Computed values

Zn₂BeFeSi₂O₈ in R3, No. 146 by r2SCAN+U -> unit cell volume (hexagonal axes, 126 atoms) 1446 Å³
cesium silver bismuth bromide in Fm-3m, No. 225 by r²SCAN -> unit cell volume 1458 Å³, number of formula units Z 4
PdPt3Ag2S6 in C2/m by GGA-PBEsol -> unit cell volume 429.9 Å³, number of formula units Z 2, volume per atom 17.91 Å³
Y₈P₃Te₃S in R-3m, No. 166 by r2SCAN+rVV10 -> unit cell volume (hexagonal axes) 1185 Å³, number of formula units Z 3